Computed values

formula & symmetry & theory & remark & result \\
\hline
K₂SnTe₅ & I4/mcm & r²SCAN+rVV10 & - & cell volume 1102 Å³; number of formula units Z 4 \\
NbS₂Sn₂ & R3m & DFT (LDA) & - & cell volume (hexagonal axes, Z = 3) 315.3 Å³ \\
AlGaSe₂Te & R3m & PBE+D3(BJ) & - & cell volume (hexagonal axes, Z = 3) 341.6 Å³ \\
L12 Pd₃Sn & - & vdW-DF-cx & - & cell volume 63.16 Å³; number of atoms in the cell 4; volume per atom 15.79 Å³ \\
MoRuCo2 & I4/mmm & SevenNet-0 (machine-learned potential) & doubtful: it relaxed to a cell whose proportions differ from the given one's by over 8% & cell volume 100.5 Å³; number of atoms in the cell 8 \\
3R-S₂W & R3m & rev-vdW-DF2 & - & cell volume (hexagonal axes) 162.1 Å³; number of atoms in the cell 9 \\
Co₃Fe₅ & Im3̄m & DFT-r2SCAN & - & cell volume (Z = 2) 182.6 Å³ \\
AgBC₄N₄ & P4̄3m & DFT (LDA) & - & cell volume 179.3 Å³; number of formula units Z 1 \\
cubic Na₂S & - & revTPSS & - & cell volume (Z = 4) 282.7 Å³ \\
Al7N4Sb3 & R3m & DFT-PBEsol & - & cell volume (hexagonal axes, 42 atoms) 683.1 Å³ \\
Br₄CsHfI₂Rb & Cm & DFT-r2SCAN & - & cell volume (Z = 2) 703.7 Å³; volume per atom 39.10 Å³ \\
NbS₄Tl₃ & I4̄3m & DFT-r2SCAN & - & cell volume (Z = 2) 462.1 Å³; volume per atom 28.88 Å³ \\
Sr4HfTiO8 & Cmmm & DFT-HSE06 & - & cell volume 400.6 Å³; number of atoms in the cell 28 \\
AgAlHfNi & F4̄3m & DFT (LDA) & - & cell volume 237.3 Å³; number of atoms in the cell 16 \\
HfMgNi₂ & Immm & r²SCAN+rVV10 & - & cell volume 116.0 Å³; number of formula units Z 2 \\
FeHf₅Sb₂Sc & Amm2 & MACE-MPA-0 (machine-learned potential) & - & cell volume (18 atoms) 372.9 Å³ \\
Br₆CaNi & R3̄ & DFT-r2SCAN & - & cell volume (hexagonal axes, Z = 3) 663.9 Å³ \\
K3AuS2 & R-3c & DFT-HSE06 & - & cell volume (hexagonal axes, Z = 6) 1156 Å³ \\
HgS₂Zn & P3m1 & Stillinger-Weber (force field) & - & cell volume (4 atoms) 89.25 Å³ \\
Br₃Cl₃Cs₂Pb₂ & Amm2 & DFT-PBE & - & cell volume (20 atoms) 781.1 Å³ \\
AgLi₃ & Fm3̄m & PW91 & - & cell volume 263.3 Å³; number of atoms in the cell 16 \\
NbSn2Se5S & Cm & rVV10 & - & cell volume (18 atoms) 470.8 Å³ \\
Cd₂O₃Sn & P3̄m1 & optPBE-vdW & - & cell volume 88.86 Å³; number of atoms in the cell 6; volume per atom 14.81 Å³ \\
ClHfN & R3̄m & rev-vdW-DF2 & - & cell volume (hexagonal axes) 304.5 Å³; number of atoms in the cell 18; volume per atom 16.92 Å³ \\